CoAu6Zn12 (R-3m)
functional: r2SCAN meta-GGA
D(EF) with spin-orbit interaction: 0.24 per eV per atom

tetragonal In₃BP₄ (P4̄m2)
functional: GFN1-xTB (tight binding)
stiffness matrix element C44: 29.20 GPa
Poisson's ratio (Voigt–Reuss–Hill average): 0.356
Vickers hardness HV from an empirical formula: 3.919 GPa
speed of sound (longitudinal, polycrystalline): 5.143 km/s
polycrystalline transverse sound velocity: 2.432 km/s
ΘD (elastic): 287.9 K